Formula & Symmetry & Case & Functional & Remark & Result \\
\hline
Al$_{9}$Au$_{2}$Ba$_{3}$ & Immm & - & r²SCAN & - & lightness (L*) 81; a* -2; b* -2; CIELAB chroma C* 3 \\
CaBa$_{2}$Te$_{3}$ & P$\bar{3}$m1 & F substituting for Te (F$_{Te}$), defect at 2d (1/3, 2/3, 0.86), optimal synthesis conditions for its formation & r²SCAN+rVV10 with HSE06 band edges & - & defect formation energy at the valence band maximum (q = +1) -0.66 eV; defect formation energy at the valence band maximum (q = 0) 1.48 eV \\
TmZn12 & I4/mmm & - & r²SCAN & - & DOS at the Fermi level 0.18 per eV per atom \\
W2MoSe6 & P-6m2 & interstitial H & r²SCAN+rVV10 with HSE06 band edges & - & zero-phonon line for hole capture in charge state 0 1.16 eV; E$_{rel}$ (h⁺ capture at q = 0) 0.18 eV; average phonon energy for hole capture in charge state 0 28 meV; HR factor S, lower limit (h⁺ capture, charge state 0) 6.2; classical energy barrier for hole capture by multiphonon emission at charge 0 1.39 eV; peak emission energy E$_{em}$ for hole capture at charge 0 (if radiative) 0.99 eV \\
SnNiNb & F$\bar{4}$3m & - & r²SCAN & - & Nb 4d orbital occupancy per atom 4.3; occupied Nb 4d band center relative to the Fermi level -3.09 eV; Ni 3d orbital occupancy per atom 8.8; occupied Ni 3d band center relative to the Fermi level -3.23 eV; Sn 5s orbital occupancy per atom 1.3; occupied Sn 5s band center relative to the Fermi level -8.99 eV \\
Sc4In3N7 & R3m & -4.5% uniaxial strain along [0001] & r²SCAN & - & low-frequency dielectric constant 37.0 \\
zinc-blende GaN & F-43m & Mg on Ga's site & r²SCAN with HSE06 band edges & further charges may be stable & number of unpaired electrons per defect of charge 0 1; number of unpaired electrons per defect of charge -1 0.00 \\
NbAlCa$_{2}$O$_{6}$ & Fm$\bar{3}$m & - & revTPSS & - & formation energy from the elements -2.94 eV per atom \\